DFT results

Ba(OH)Cl·2H2O (P4/nmm) by DFT (r2SCAN) → conventional cell volume (20 atoms) 235.8 Å³
W2Mo2S7Se (P3m1) by GFN1-xTB (tight binding) (remark: doubtful: it relaxed to a cell whose proportions differ from the given one's by over 8%) → conventional cell volume 210.1 Å³, number of formula units Z 1
hexagonal ScP (P-6m2) by DFT-PBEsol → conventional cell volume 37.81 Å³, number of atoms in the cell 2, volume per atom 18.90 Å³
rock-salt CaTe (Fm-3m) by DFT (r2SCAN) → conventional cell volume 260.7 Å³, number of atoms in the cell 8
4H-SiC (P63mc) by PET-OMAD-S (machine-learned potential) → conventional cell volume 82.82 Å³, number of formula units Z 4
rhombohedral ordered YSc$_{0.5}$Ga$_{0.5}$N$_{2}$ (R3m) by DFT (LDA) → conventional cell volume (hexagonal axes, 24 atoms) 289.1 Å³, volume per atom 12.04 Å³
orthorhombic HfTiZr$_{2}$O$_{8}$ (C222) by DFT-PBEsol → conventional cell volume 321.4 Å³, number of formula units Z 2
CdZnTe2 (Pmn21) by hybrid DFT (HSE06) → conventional cell volume 255.9 Å³, number of formula units Z 2
trigonal Zn$_{3}$Pb$_{3}$S$_{2}$Se$_{4}$ (P3m1) by DFT (LDA) → conventional cell volume (Z = 1) 319.7 Å³
CaTeF6 (P1) by DFT (r2SCAN) → conventional cell volume 119.5 Å³, number of atoms in the cell 8
orthorhombic Ta$_{2}$MgO$_{5}$ (Cmc2$_{1}$) by DFT (r2SCAN) → conventional cell volume (Z = 8) 743.7 Å³, volume per atom 11.62 Å³
rhombohedral RbO$_{3}$I (R3m) by DFT (r2SCAN) → conventional cell volume (hexagonal axes) 278.6 Å³, number of formula units Z 3, volume per atom 18.57 Å³